We ran optB88-vdW on Na substituting for Sr (14-fold site) in Sr5Bi2O2 [P4/mmm] (1 in 20) (remark: doubtful: it includes the strain energy of another functional's geometry) and found that its ΔE_sub is 1.94 eV.
We ran DFT-PBEsol on ordered CaHf₀.₅Zr₀.₅P₂ [P2/m, No. 10] and found that its mean atomic volume is 20.3 Å³/atom.
We ran DFT-r2SCAN on LaSiO₃F [P6̄2c, No. 190] and found that its Si–O nearest-neighbor distance is 1.59 Å and its La–F nearest-neighbor distance is 2.43 Å.
We ran DFT-r2SCAN on magnesium sesquicarbide (Mg₂C₃) [C2/m, No. 12] (+3% biaxial strain in the (100) plane, other dimensions held) and found that its minimum optical phonon frequency ω_min at the Γ point (imaginary modes negative) is 207.6 cm^-1.